formula; space group; method; volume of the conventional unit cell (Z = 4) [Å³]
lanthanum gallium oxide; Imma; r²SCAN; 236.6